## CdZnSSe (space group P3m1, trigonal)
DFT (LDA) results
cell volume: 180.4 Å³
number of formula units Z: 2

## Ba2Si3O8 (space group P21, monoclinic)
DFT-r2SCAN results
volume of the unit cell (52 atoms): 817.4 Å³